Computed values

Ca6Ge2O (Fm-3m, cubic)
functional: r2SCAN meta-GGA
bulk modulus: 46 GPa

MgAu2HfO4 (C2/c, monoclinic)
functional: r2SCAN meta-GGA
bulk modulus: 137 GPa

ordered CdTe0.5S0.5 (P3m1, trigonal)
functional: r²SCAN+rVV10
bulk modulus: 50 GPa

MgPdAgSn (F-43m, cubic)
functional: r2SCAN meta-GGA
bulk modulus: 99 GPa

Cu2Sc2O5 (Pna21, orthorhombic)
functional: r²SCAN+U
bulk modulus: 156 GPa

ZnWF6 (P312, trigonal)
functional: DFT-LDA
bulk modulus: 76 GPa

MgCaPt2Al2 (P-3m1, trigonal)
functional: DFT (PBEsol)
bulk modulus: 79 GPa

lutetium pyrosilicate (P21/c, monoclinic)
functional: r2SCAN meta-GGA
bulk modulus: 153 GPa

BaLaTi2O6 (P4/mmm, tetragonal)
functional: SevenNet-l3i5 (machine-learned potential)
bulk modulus: 161 GPa

MgGaF5 (P212121)
functional: r2SCAN meta-GGA
bulk modulus: 74 GPa

Hf8NbC6 (C2/m, monoclinic)
functional: PET-OMAD-S (machine-learned potential)
bulk modulus: 170 GPa

Ag5Al4 (Immm)
functional: EAM (force field)
bulk modulus: 107 GPa

Y3Mg3RhCuZn (P-6, hexagonal)
functional: r2SCAN meta-GGA
bulk modulus: 64 GPa

Ca3La2Si4 (P21/c, monoclinic)
functional: r2SCAN meta-GGA
bulk modulus: 54 GPa

RbH3P2O6 (P-1, triclinic)
functional: r2SCAN meta-GGA
bulk modulus: 21 GPa

HfZrPd2Cu2Al2 (P-4m2)
functional: r2SCAN meta-GGA
bulk modulus: 155 GPa